DFT results

Ce2NiCrS5 [Cmc21] was studied in r²SCAN, where its calculated band gap in the semiconducting spin channel equals 0.50 eV.
Within r²SCAN, YCu4Ga8 [I4/mmm] is found to have a volume of 15.2 Å3/atom.
Within r²SCAN, intermetallic TaCoAu2 [P4mm] is found to have an average QTAIM charge of Ta of 1.30 e, an average QTAIM charge of Co of -0.14 e and an average QTAIM charge of Au of -0.58 e.
Within r²SCAN, CaNi2P2 [I4/mmm] is found to have a wavelength of the dip in R(λ) of 540 nm and a reflectance at the dip of 38 %.
KGaS2 (potassium gallium sulfide) [I-42d] was studied in vdW-DF3-opt2, where its volume equals 24.6 Å3/atom.
Within r²SCAN, LiYbGaF6 (lithium ytterbium gallium fluoride) [P-31c] is found to have an Yb 5d electron count per atom (filled states) of 0.6, a barycentre of the filled part of the Yb 5d band referenced to the Fermi energy of -9.10 eV, an Yb 4f electron count per atom (filled states) of 13.9, a barycentre of the filled part of the Yb 4f band referenced to the Fermi energy of -0.05 eV, a Ga 4s electron count per atom (filled states) of 0.4 and a barycentre of the filled part of the Ga 4s band referenced to the Fermi energy of -11.97 eV.
Calcium-site lanthanum in Ca2Se3O8 [P-1] (site multiplicity 2, Wyckoff letter i, coordinates 0.26, 0.54, 0.65) was studied in HSE, where its (+1/−1) level relative to the valence band maximum equals 3.23 eV and its (+1/−1) level's depth below the conduction band minimum equals 1.69 eV.
MgCoCr4O8 (magnesium cobalt chromium oxide) [I-4m2] was studied in r2SCAN+U, where its principal EFG component Vzz at the Mg site equals 0.197 ×10²¹ V/m², its EFG asymmetry parameter η at the Mg site equals 0.33, its Mg quadrupolar coupling magnitude equals 0.947 MHz, its frequency of the uppermost Mg NQR line equals 0.278 MHz, its principal EFG component Vzz at the Co site equals 0.45 ×10²¹ V/m² and its EFG asymmetry parameter η at the Co site equals 0.19.
amorphous nickel-silicon-nitrogen (55 at.% Ni, 14 at.% Si and 31 at.% N) was studied in r²SCAN (remark: a learned potential made the glass; this method failed its lab check), where its total thermal conductivity (300 K) equals 3.40 W/mK, its electron thermal conductivity at 300 K equals 2.73 W/mK and its lattice thermal conductivity κL at 300 K equals 0.67 W/mK.
Conduction electrons in Zn2Ti3O8 (zinc titanium oxide) [C2/m] was studied in HSE06 + SOC, where its Seebeck coefficient at 300 K and a carrier concentration of 1e+18 cm⁻³ equals -558 μV K⁻¹, its Seebeck coefficient at 300 K and a carrier concentration of 1e+19 cm⁻³ equals -362 μV K⁻¹, its Seebeck coefficient at 300 K and a carrier concentration of 1e+20 cm⁻³ equals -178 μV K⁻¹ and its Seebeck coefficient at 300 K and a carrier concentration of 1e+21 cm⁻³ equals -60 μV K⁻¹.
C6H8MnO4S2 [P2_12_12] was studied in r2SCAN+rVV10, where its rms displacement of S along the a axis at 298 K equals 0.126 angstrom, its u_rms(S) along b at 298 K equals 0.132 angstrom and its r.m.s. amplitude of thermal vibration of S along the c-axis at T = 298 K equals 0.136 angstrom.
V8MoRu2 [C2/m] was studied in r²SCAN, where its bulk modulus B equals 234 GPa.